DFT results

cubic VAg<sub>3</sub> (Pm-3m, No. 221); GGA-PBEsol; volume of the conventional unit cell (Z = 1): 66.24 Å³; volume per atom: 16.56 Å³
orthorhombic CuOsF<sub>7</sub> (Imma, No. 74); r2SCAN+U; unit cell volume: 545.8 Å³; number of atoms in the cell: 36
tetragonal Nd<sub>2</sub>Hf<sub>2</sub>O<sub>5</sub>S<sub>2</sub> (I4/mmm, No. 139); r²SCAN; unit-cell volume: 379.9 Å³; number of formula units Z: 2; volume per atom: 17.27 Å³
monoclinic Ag<sub>3</sub>PdGaO<sub>4</sub> (P2<sub>1</sub>/m, No. 11); r²SCAN; unit cell volume (Z = 4): 468.7 Å³; volume per atom: 13.02 Å³
tetragonal ZnBe(CN<sub>2</sub>)<sub>2</sub> (I-42d, No. 122); r2SCANh; unit cell volume: 354.9 Å³; number of atoms in the cell: 32
orthorhombic InGa<sub>3</sub>NP<sub>2</sub>As (Pmm2, No. 25); r²SCAN; unit cell volume (Z = 1): 155.9 Å³
auricupride (AuCu<sub>3</sub>); r²SCAN; unit-cell volume (Z = 1): 52.08 Å³
tetragonal U<sub>3</sub>Si<sub>2</sub>B<sub>2</sub> (I4/mmm, No. 139); GGA-PBEsol; conventional cell volume: 220.8 Å³; number of atoms in the cell: 14
L12 Mn3Sb (Pm-3m); r²SCAN; unit cell volume (4 atoms): 65.04 Å³
trigonal Ca<sub>2</sub>PCl (P3m1, No. 156); PET-MAD-S 1.6 (machine-learned potential); cell volume V (4 atoms): 114.4 Å³
trigonal Ni<sub>2</sub>Ga<sub>2</sub>Al (P-3m1, No. 164); GGA-PBEsol; volume of the unit cell (5 atoms): 67.20 Å³
orthorhombic SnSTe (Pmc2<sub>1</sub>, No. 26); rev-vdW-DF2; unit cell volume: 330.8 Å³; number of atoms in the cell: 12